Calculated properties

Crystal & Symmetry & System & Theory & Remark & Result \\
\hline
Ca2AuSb & Fm-3m & Sn on Sb's site, in the growth that favours it most & r²SCAN+rVV10 with HSE06 band edges & - & formation energy ΔE$_{f}$ with the Fermi level at the center of the bandgap 0.07 eV \\
BiLaBa$_{3}$S$_{6}$ & R$\bar{3}$c & - & r²SCAN+rVV10 & - & modulus of rigidity (G) 27.1 GPa; Young's modulus E 68.5 GPa; Poisson's ratio 0.27; density 5.02 g/cm3; bulk modulus of elasticity 48.7 GPa; A^U 0.24 \\
Al$_{7}$CoBi$_{4}$O$_{18}$ & P2 & - & r²SCAN+U & - & formation energy per atom -2.6 eV atom⁻¹ \\
Ba4HgAl6O14 & I-42m & - & r2SCAN meta-GGA & - & formation energy per atom -3.0 eV atom⁻¹ \\
SnZnS2 & - & sheet, two layers, parallel, S over S & rVV10 & - & density of states within about 0.2 eV of the Fermi energy 0.347 states/eV per atom; interlayer binding energy of the bilayer 0.450 J/m² \\
Zn$_{3}$O$_{2}$Se & P2$_{1}$ & - & r²SCAN+rVV10 & - & density 5.55 g/cm3; energy relative to competing phases 53 meV per atom; E$_{coh}$ per atom 3.58 eV atom⁻¹ \\
SrCoF4 & I41/a & - & r²SCAN+U & - & minimum Co–F interatomic distance 1.95 Å; minimum Sr–F interatomic distance 2.47 Å \\
ScAl$_{3}$N$_{4}$ (010) [wurtzite (11-20)]/ZnO (11$\bar{2}$0) interface & - & - & r²SCAN+rVV10 & - & work of separation 3.71 J/m²; shortest interfacial contact distance 1.84 Å; interfacial dipole shift -0.83 eV \\
ZrCs$_{2}$ClBr$_{5}$ & I4mm & - & DFT (PBEsol) & doubtful & m$_{e}$* 1.45 m_e \\
CsCr2TiO8 & C2/m & - & r²SCAN+U & - & intraband plasma frequency 1.20 eV; √⟨v_F²⟩ 2.52 ×10⁵ m/s; ρ·λ 89.0 ×10⁻¹⁶ Ω m²; smallest principal plasma frequency 0.13 eV; largest principal plasma frequency 1.59 eV; resistivity × MFP along the best axis 49.0 ×10⁻¹⁶ Ω m² \\
PtPd$_{3}$Ba$_{8}$ & R$\bar{3}$m & - & r²SCAN+rVV10 & - & perceptual lightness L* 73; a* value -5; CIELAB b* 14; metric chroma C*$_{ab}$ 15 \\
SnNi$_{2}$Co$_{2}$Mn$_{2}$ScSb$_{2}$ & I$\bar{4}$m2 & - & r2SCAN meta-GGA & - & density 7.76 g/cm3; energy relative to competing phases 100 meV per atom; E$_{coh}$ per atom 4.12 eV atom⁻¹; density of states at the Fermi level 0.32 per eV per atom \\